{"formula": "ordered Sn0.5Ge0.5O2", "sg": "Cmmm", "xc": "rev-vdW-DF2", "cell volume V (12 atoms) [Å³]": 131.3, "volume per atom [Å³]": 10.94}
{"formula": "CdZnSe2", "sg": "R3m", "xc": "PBE+U", "cell volume V (hexagonal axes) [Å³]": 320.3, "number of formula units Z": 3, "volume per atom [Å³]": 26.70}